Computed values

Within r2SCANh, SrVF6 (#166) (+1% equibiaxial strain in (11-20)) is found to have a net spin moment of 0.12 Bohr magnetons per atom.

Within DFT-r2SCAN, Co2Pt4AuCu (#99) (biaxially strained by +3% in the (110) plane, cell otherwise fixed) is found to have a net spin moment of 0.67 Bohr magnetons per atom.